Simulation summary

According to r2SCAN shifted to the HSE06 gap, Bi3AgO6 (P2/m) has a computed onset above band gap of 0.15 eV, an onset of direct absorption at 10 per μm of 1.77 eV, a direct absorption at 589 nm of 11 per μm and an efficiency of an ideal solar cell 0.5 μm thick by direct absorption of 26.4 %.

At the r2SCAN shifted to the HSE06 gap level, monoclinic CoAs2 shows a computed onset above band gap of 0.53 eV, an onset of direct absorption at 10 per μm of 0.99 eV, a direct absorption at 589 nm of 34 per μm and an efficiency of an ideal solar cell 0.5 μm thick by direct absorption of 3.2 %.

According to r2SCAN+rVV10 shifted to the HSE06 gap, K8Sb2Po (Immm) has a computed onset above band gap of 0.21 eV, an onset of direct absorption at 10 per μm of 2.11 eV, a direct absorption at 589 nm of 10 per μm and an efficiency of an ideal solar cell 0.5 μm thick by direct absorption of 27.1 %.

According to r2SCAN+rVV10 shifted to the HSE06 gap, Au2HgTe2 (C2/m) has a computed onset above band gap of 0.56 eV, a direct absorption at 589 nm of 26 per μm and an efficiency of an ideal solar cell 0.5 μm thick by direct absorption of 8.1 %.

According to r2SCAN+rVV10 shifted to the HSE06 gap, NbKOI4 (C2) has a computed onset above band gap of 0.32 eV, an onset of direct absorption at 10 per μm of 1.92 eV, a direct absorption at 589 nm of 20 per μm and an efficiency of an ideal solar cell 0.5 μm thick by direct absorption of 22.7 %.

According to r2SCAN+rVV10 shifted to the HSE06 gap, AlGaIn2S4 (I-4) has a computed onset above band gap of 0.40 eV, an onset of direct absorption at 10 per μm of 2.62 eV, a direct absorption at 589 nm of 0.00 per μm and an efficiency of an ideal solar cell 0.5 μm thick by direct absorption of 11.6 %.

At the r2SCAN shifted to the HSE06 gap level, K2InPu3O12 (C2) shows a computed onset above band gap of 0.00 eV, an onset of direct absorption at 10 per μm of 2.25 eV, a direct absorption at 589 nm of 0.00 per μm and an efficiency of an ideal solar cell 0.5 μm thick by direct absorption of 18.9 %.

At the r2SCAN shifted to the HSE06 gap level, VScO4 (P2_1/c) shows a computed onset above band gap of 0.17 eV, an onset of direct absorption at 10 per μm of 2.96 eV, a direct absorption at 589 nm of 0.00 per μm and an efficiency of an ideal solar cell 0.5 μm thick by direct absorption of 13.9 %.

At the r2SCAN+rVV10 shifted to the HSE06 gap level, Sr3Ce2HfP6 (C2/m) shows a computed onset above band gap of 0.59 eV, an onset of direct absorption at 10 per μm of 1.45 eV, a direct absorption at 589 nm of 59 per μm and an efficiency of an ideal solar cell 0.5 μm thick by direct absorption of 15.4 %.

According to r2SCAN shifted to the HSE06 gap, PuMg4N5 (I4/m) has a computed onset above band gap of 0.19 eV, an onset of direct absorption at 10 per μm of 2.63 eV, a direct absorption at 589 nm of 0.00 per μm and an efficiency of an ideal solar cell 0.5 μm thick by direct absorption of 12.8 %.

At the r2SCAN+rVV10 shifted to the HSE06 gap level, Tb2SnI2 (R-3m) (remark: 4f levels left out) shows a computed onset above band gap of 0.53 eV, an onset of direct absorption at 10 per μm of 0.77 eV, a direct absorption at 589 nm of 20 per μm and an efficiency of an ideal solar cell 0.5 μm thick by direct absorption of 1.5 %.

According to r2SCAN shifted to the HSE06 gap, SnCa3F2 (Cmcm) has a computed onset above band gap of 0.28 eV, an onset of direct absorption at 10 per μm of 1.90 eV and an efficiency of an ideal solar cell 0.5 μm thick by direct absorption of 24.2 %.

At the r2SCAN+rVV10 shifted to the HSE06 gap level, In2Ag2Te3Se (C2) shows a computed onset above band gap of 0.11 eV, an onset of direct absorption at 10 per μm of 2.11 eV, a direct absorption at 589 nm of 9.9 per μm and an efficiency of an ideal solar cell 0.5 μm thick by direct absorption of 28.1 %.

According to r2SCAN+U shifted to the HSE06 gap, CrGaF4 (C2/c) has a computed onset above band gap of 0.46 eV, an onset of direct absorption at 10 per μm of 3.71 eV, a direct absorption at 589 nm of 0.00 per μm and an efficiency of an ideal solar cell 0.5 μm thick by direct absorption of 5.5 %.

According to r2SCAN shifted to the HSE06 gap, PdCuRbS5 (P2_1/m) has a computed onset above band gap of 0.03 eV, an onset of direct absorption at 10 per μm of 2.10 eV, a direct absorption at 589 nm of 11 per μm and an efficiency of an ideal solar cell 0.5 μm thick by direct absorption of 21.3 %.

According to r2SCAN+U shifted to the HSE06 gap, WRb2ClF6 (P1) has a computed onset above band gap of 0.37 eV, an onset of direct absorption at 10 per μm of 6.39 eV, a direct absorption at 589 nm of 0.00 per μm and an efficiency of an ideal solar cell 0.5 μm thick by direct absorption of 7.9 %.